Formula	Space group	System	Method	Remark	Result
Ca3Au8Si3	C2/m, #12	-	r2SCAN	-	calcium 3d density of states at the Fermi energy per eV per calcium atom 0.33; gold 5d density of states at the Fermi energy per eV per gold atom 0.10; silicon 3p density of states at the Fermi energy per eV per silicon atom 0.53
WV2C2	R-3m	on the lattice of TiV2C2	SevenNet-l3i5 (machine-learned potential)	without LO-TO splitting	highest phonon wavenumber at q = 0 (without LO–TO splitting) 484 cm^-1
Ho(SeO3)Cl	Pnma, #62	-	HSE06	4f levels left out	calculated smallest valence-to-conduction band separation at the same k-point 6.11 eV
delafossite LuAgO2	R-3m	holes	r2SCAN with spin–orbit coupling	-	absolute Seebeck coefficient S(T = 600 K) at doping level N = 1e+18 cm⁻³ 766 μV/K; absolute Seebeck coefficient S(T = 600 K) at doping level N = 1e+19 cm⁻³ 568 μV/K; absolute Seebeck coefficient S(T = 600 K) at doping level N = 1e+20 cm⁻³ 370 μV/K; absolute Seebeck coefficient S(T = 600 K) at doping level N = 1e+21 cm⁻³ 184 μV/K
LiTlCl4	P-42c, #112	-	r2SCAN+rVV10	-	calculated minimum direct band gap with spin-orbit coupling 2.67 eV
ordered Mg0.5Zn0.5O	P3m1, #156	Zn on the Mg site, in the growth regime where the defect forms most readily	r2SCAN with HSE06 band edges	Its formation energy is below zero at every Fermi level, so either the crystal takes up this defect in bulk, or a competing phase that would limit it isn't listed	formation energy with the Fermi level at midgap -0.13 eV
Pd2ZrSn	P63/mmc, #194	-	r2SCAN	-	reflectance at 450 nm 52 %; reflectance at 550 nm 47 %; reflectance at 633 nm 42 %; reflectance at 650 nm 41 %
TiCo4Au	F-43m, #216	-	PBEsol	doubtful	C44 91.50 GPa; maximum local spin moment 1.334 μ_B; polycrystalline Poisson's ratio ν (Hill average) 0.315; longitudinal wave velocity of the polycrystalline aggregate 5.369 km/s; isotropic aggregate V_S 2.790 km/s; Debye temperature from elastic wave velocities 404.1 K
NaLuCu2P2	P-3m1	-	r2SCAN	-	real part of the dielectric function at 633 nm 18; imaginary permittivity ε″ at 633 nm 13
Au3In2Sb	Cmcm, #63	(010) surface plane, thickness t = 3.7 Å	HSEsol	-	DOS within ~0.2 eV of E_F 0.440 states/eV per atom
Ca3Cu3Ga	C2/m, #12	-	r2SCAN	-	imaginary part of the interband dielectric function at 0.5 eV 97; imaginary part of the interband dielectric function at 0.75 eV 49; imaginary part of the interband dielectric function at 1 eV 32; imaginary part of the interband dielectric function at 1.25 eV 22; imaginary part of the interband dielectric function at 1.5 eV 17; imaginary part of the interband dielectric function at 2 eV 11
VW3(PO4)6	P1, #1	-	r2SCAN+U	-	spontaneous magnetization 0.12 T